First-principles data

Formula, Symmetry, Functional, Result
orthorhombic BeHgCdS3, #44, GGA-PBEsol, cell volume V 251.5 Å³; number of atoms in the cell 12; volume per atom 20.96 Å³
tetragonal PbHf7Zr8O32, #121, r²SCAN, volume of the unit cell 1087 Å³; number of atoms in the cell 96
tetragonal HfW2CrN2, #99, LDA, conventional cell volume (Z = 1) 68.73 Å³
Hf4AuGeN2, P-6m2, GGA-PBEsol, cell volume 121.7 Å³; number of formula units Z 1
La2YO3, P-3m1, r²SCAN, unit cell volume 95.82 Å³; number of atoms in the cell 6; volume per atom 15.97 Å³
tetragonal AgBiOTe, #129, PBE+D4, unit cell volume (Z = 2) 169.1 Å³
monoclinic MgS2, #12, RPBE, unit cell volume 129.8 Å³; number of formula units Z 2
Cs2SrSnI6, P21/c, r2SCAN+rVV10, unit-cell volume 903.0 Å³; number of atoms in the cell 20